Computed values

r²SCAN gives PaBe2Cs3O6 in P-3m1 an elastic modulus c11 of 149 GPa, an elastic modulus c12 of 43.1 GPa, an elastic modulus c13 of 19.1 GPa, an elastic modulus c33 of 55.8 GPa, an elastic modulus c44 of 9.3 GPa and an elastic modulus c14 of -1.4 GPa.

r²SCAN gives InCuPt in P4/nmm an elastic modulus c11 of 161 GPa, an elastic modulus c12 of 136 GPa, an elastic modulus c13 of 119 GPa, an elastic modulus c33 of 179 GPa, an elastic modulus c44 of 19.8 GPa and an elastic modulus c66 of 46.5 GPa.

r²SCAN gives Cu2CdGeSeS3 in Cm an elastic modulus c46 of -0.2 GPa.

r²SCAN+rVV10 predicts that C18H26Lu2N2O20 in P-1 has an elastic modulus c44 of 7.4 GPa, an elastic modulus c55 of 18.5 GPa, an elastic modulus c66 of 10.1 GPa, an elastic modulus c14 of -4.2 GPa, an elastic modulus c15 of 11.8 GPa and an elastic modulus c16 of 4.0 GPa.

r²SCAN gives Au2CaSrBa in C2/m an elastic modulus c11 of 48.3 GPa, an elastic modulus c12 of 22.9 GPa, an elastic modulus c13 of 17.7 GPa, an elastic modulus c22 of 39.1 GPa, an elastic modulus c23 of 20.6 GPa and an elastic modulus c33 of 42.4 GPa.

r²SCAN predicts that PdRh3Si2 in Pmc21 has an elastic modulus c11 of 309 GPa, an elastic modulus c12 of 192 GPa, an elastic modulus c13 of 192 GPa, an elastic modulus c22 of 361 GPa, an elastic modulus c23 of 205 GPa and an elastic modulus c33 of 212 GPa.

r²SCAN gives GaZn3La4 in R-3m an elastic modulus c11 of 91.5 GPa, an elastic modulus c12 of 32.5 GPa, an elastic modulus c13 of 26.3 GPa, an elastic modulus c33 of 96.1 GPa, an elastic modulus c44 of 22.5 GPa and an elastic modulus c14 of -8.7 GPa.

r²SCAN gives GaZn2BaSi in I4mm an elastic modulus c11 of 106 GPa, an elastic modulus c12 of 32.7 GPa, an elastic modulus c13 of 42.6 GPa, an elastic modulus c33 of 95.3 GPa, an elastic modulus c44 of 58.7 GPa and an elastic modulus c66 of 40.3 GPa.

r²SCAN+rVV10 gives C8H12Ag2N4O6S in C2/c an elastic modulus c46 of 0.9 GPa.

r²SCAN gives VTiAs2 in P-3m1 an elastic modulus c11 of 157 GPa, an elastic modulus c12 of 49.3 GPa, an elastic modulus c13 of 99.0 GPa, an elastic modulus c33 of 192 GPa, an elastic modulus c44 of 118 GPa and an elastic modulus c14 of -0.1 GPa.

r²SCAN predicts that ZnAuAgMn in F-43m has an elastic modulus c11 of 122 GPa, an elastic modulus c12 of 112 GPa and an elastic modulus c44 of 65.0 GPa.

r²SCAN predicts that ruthenium diboride in Pmmn has an elastic modulus c11 of 476 GPa, an elastic modulus c12 of 189 GPa, an elastic modulus c13 of 132 GPa, an elastic modulus c22 of 551 GPa, an elastic modulus c23 of 153 GPa and an elastic modulus c33 of 726 GPa.

r²SCAN gives Ti2Sr5N6 in C2/c an elastic modulus c11 of 140 GPa, an elastic modulus c12 of 39.6 GPa, an elastic modulus c13 of 52.0 GPa, an elastic modulus c22 of 85.8 GPa, an elastic modulus c23 of 61.5 GPa and an elastic modulus c33 of 144 GPa.

r²SCAN predicts that In3Zn8Ca3 in Immm has an elastic modulus c11 of 110 GPa, an elastic modulus c12 of 52.4 GPa, an elastic modulus c13 of 14.6 GPa, an elastic modulus c22 of 74.0 GPa, an elastic modulus c23 of 41.3 GPa and an elastic modulus c33 of 119 GPa.

r²SCAN predicts that CuTi2HfN in P4/mmm has an elastic modulus c11 of 330 GPa, an elastic modulus c12 of 113 GPa, an elastic modulus c44 of 81.7 GPa and an elastic modulus c66 of 78.8 GPa.

r²SCAN gives AgPtLa2Ge4 in Amm2 an elastic modulus c11 of 139 GPa, an elastic modulus c12 of 58.5 GPa, an elastic modulus c13 of 79.5 GPa, an elastic modulus c22 of 128 GPa, an elastic modulus c23 of 68.8 GPa and an elastic modulus c33 of 153 GPa.